1. GeV<sub>2</sub>S<sub>5</sub> (C222): r2SCAN+rVV10 volume 18.5 Å^3/atom
2. LaCoAsO<sub>6</sub> (C2): r2SCAN+U Curie–Weiss temperature 0.94 K
3. Sr<sub>7</sub>H<sub>12</sub>Cl<sub>2</sub> (P-6), free holes: HSE06 + spin-orbit coupling thermopower at 900 K for a doping level of 1e+18 cm⁻³ 815 μV/K, thermopower at 900 K for a doping level of 1e+19 cm⁻³ 616 μV/K, thermopower at 900 K for a doping level of 1e+20 cm⁻³ 418 μV/K, thermopower at 900 K for a doping level of 1e+21 cm⁻³ 219 μV/K
4. K2BaHgAs2 (Pmc21): r2SCAN+rVV10 V<sub>zz</sub> at the Ba nucleus 12.2 ×10²¹ V/m², Ba quadrupolar asymmetry parameter η<sub>Q</sub> 0.09, modulus of the barium nuclear quadrupole coupling e²Qq/h 69.6 MHz, highest Ba NQR frequency 34.8 MHz
5. FePdBr5 (C2/c): HSE06 maximum absolute local magnetic moment on Fe (atomic-sphere integration) 3.88 μ_B, maximum absolute local magnetic moment on Br (atomic-sphere integration) 0.17 μ_B
6. Ag<sub>3</sub>VSe<sub>3</sub>S (R3m), n-type carriers: r2SCAN + spin-orbit coupling (remark: The undoped crystal's own electrons and holes change the coefficient by 10 μV/K or more up to 10¹⁹ per cm³ at 600 K and up to 10²⁰ at 900 K, and the second set's often at heavier doping and lower temperature too. Those values, of which some even have their sign reversed, hang on the gap, and on giving electrons and holes the same relaxation time. r2SCAN usually makes a gap too narrow. HSE06 gives these bands a gap of 1.53 eV; The electrons are so heavy that they may hop rather than move in bands, which the calculation assumes) thermopower at 900 K for a doping level of 1e+18 cm⁻³ 387 μV/K, thermopower at 900 K for a doping level of 1e+19 cm⁻³ 206 μV/K, thermopower at 900 K for a doping level of 1e+20 cm⁻³ -417 μV/K, thermopower at 900 K for a doping level of 1e+21 cm⁻³ -265 μV/K
7. ordered Mg<sub>0.5</sub>Hg<sub>0.5</sub>GeAs<sub>2</sub> (I-4), +2.4% uniaxial deformation along [001]: vdW-DF2 lowest optical phonon frequency at Γ (imaginary shown as negative) 40.43 cm^-1
8. NdSF (P4/nmm), Nd vacancy, in the growth that favours it most: r2SCAN with HSE06 band edges (remark: further charges may be stable) formation energy at the VBM for charge state +1 1.90 eV, formation energy at the VBM for charge state -1 3.95 eV, formation energy at the VBM for charge state -2 5.13 eV, formation energy at the VBM for charge state -3 6.37 eV
9. intermetallic Sc<sub>3</sub>CuAl<sub>2</sub> (P4/mmm): r2SCAN a-axis lattice constant 3.222 Å, c 10.75 Å, density ρ 3.756 g/cc, average nearest-neighbor distance ⟨d<sub>NN</sub>⟩ 2.872 Å
10. Cu<sub>3</sub>TeS<sub>3</sub>F (R3m): r2SCAN Kurtz–Perry effective second-harmonic generation coefficient d<sub>KP</sub> 93.4 pm/V, largest nonlinear optical coefficient d with fundamental and second harmonic polarised in the same direction 139 pm/V, nonlinear optical Miller delta δ<sub>M</sub> 0.146 pm/V
11. La3Ga2Al3 (Cmcm): r2SCAN ε<sub>1</sub> at 633 nm 0.95, ε<sub>2</sub> at 633 nm 18
12. intermetallic MgScZnNi (F-43m): HISS electronic density of states near the Fermi level (within about 0.2 eV) 0.459 states/eV per atom, average Fermi velocity 7.255 10⁵ m/s, VRH shear modulus G 42.69 GPa, isotropic Young's modulus in the Voigt–Reuss–Hill (VRH) scheme 110.0 GPa, C11 123.3 GPa, C12 67.94 GPa